Simulation summary

Task: estimate the DFT-r2SCAN result for Ti₅Si₂Te₂ in Cmce.
Answer: width of hyperbolic range 0.00 eV and mean interband ε2 from 800 to 2500 nm 42

Q: What does DFT-r2SCAN give for Li2MgPd2In2 in R-3m?
A: The width of hyperbolic range is 0.00 eV and the mean interband ε2 from 800 to 2500 nm is 25.

Task: estimate the DFT-r2SCAN result for NiRh₂Sn₄ in C2/m.
Answer: width of hyperbolic range 0.00 eV and mean interband ε2 from 800 to 2500 nm 38

Q: What does DFT-r2SCAN give for SrMg₆Ag₄ in P-6m2?
A: The width of hyperbolic range is 0.00 eV and the mean interband ε2 from 800 to 2500 nm is 44.